First-principles data

Within r²SCAN, BaPd4Ag2 in I4/mmm is found to have an electron occupation of the 5p subshell per barium atom of 5.9, a centre of gravity of the occupied Ba 5p states with respect to the Fermi energy of -12.80 eV, an electron occupation of the 4d subshell per palladium atom of 9.6, a centre of gravity of the occupied Pd 4d states with respect to the Fermi energy of -2.04 eV, an electron occupation of the 4d subshell per silver atom of 9.8 and a centre of gravity of the occupied Ag 4d states with respect to the Fermi energy of -4.38 eV.
cubic Hf₄Ru₇Si₆ in Im3̄m was studied in r²SCAN, where its electron occupation of the 5d subshell per hafnium atom equals 2.9, its centre of gravity of the occupied Hf 5d states with respect to the Fermi energy equals -3.08 eV, its electron occupation of the 4d subshell per ruthenium atom equals 7.4, its centre of gravity of the occupied Ru 4d states with respect to the Fermi energy equals -2.75 eV, its electron occupation of the 3p subshell per silicon atom equals 2.9 and its centre of gravity of the occupied Si 3p states with respect to the Fermi energy equals -3.64 eV.
monoclinic C₅H₇Br₂ClN₂O in P2₁/c was studied in r²SCAN+rVV10, where its electron occupation of the 2p subshell per nitrogen atom equals 3.6, its VBM-referenced center of mass of the occupied N 2p partial DOS equals -6.34 eV, its electron occupation of the 4p subshell per bromine atom equals 5.0, its VBM-referenced center of mass of the occupied Br 4p partial DOS equals -2.75 eV, its electron occupation of the 3p subshell per chlorine atom equals 5.7 and its VBM-referenced center of mass of the occupied Cl 3p partial DOS equals -1.48 eV.
KMoO2(PO4) in Fddd was studied in r²SCAN, where its electron occupation of the 2p subshell per oxygen atom equals 4.9 and its VBM-referenced center of mass of the occupied O 2p partial DOS equals -2.52 eV.
Within r²SCAN, BaAl2Ge2O8 in C2/c is found to have an electron occupation of the 4p subshell per germanium atom of 1.0, a VBM-referenced center of mass of the occupied Ge 4p partial DOS of -3.55 eV, an electron occupation of the 2p subshell per oxygen atom of 5.2 and a VBM-referenced center of mass of the occupied O 2p partial DOS of -1.81 eV.
monoclinic C₁₃H₉N₅O₅Zn in C2/c was studied in r²SCAN+rVV10, where its electron occupation of the 2p subshell per nitrogen atom equals 3.1, its VBM-referenced center of mass of the occupied N 2p partial DOS equals -5.63 eV, its electron occupation of the 1s subshell per hydrogen atom equals 0.7 and its VBM-referenced center of mass of the occupied H 1s partial DOS equals -6.49 eV.
monoclinic TlPm(SO₄)₂ in C2/m was studied in r²SCAN, where its electron occupation of the 6s subshell per thallium atom equals 2.0, its VBM-referenced center of mass of the occupied Tl 6s partial DOS equals -1.78 eV, its electron occupation of the 6p subshell per thallium atom equals 0.4, its VBM-referenced center of mass of the occupied Tl 6p partial DOS equals -3.24 eV, its electron occupation of the 5d subshell per promethium atom equals 1.1 and its VBM-referenced center of mass of the occupied Pm 5d partial DOS equals -4.07 eV.
Ca2Pt3Sb in R-3m was studied in r²SCAN, where its electron occupation of the 5d subshell per platinum atom equals 9.2, its centre of gravity of the occupied Pt 5d states with respect to the Fermi energy equals -3.38 eV, its electron occupation of the 5s subshell per antimony atom equals 1.6, its centre of gravity of the occupied Sb 5s states with respect to the Fermi energy equals -10.41 eV, its electron occupation of the 5p subshell per antimony atom equals 3.7 and its centre of gravity of the occupied Sb 5p states with respect to the Fermi energy equals -4.45 eV.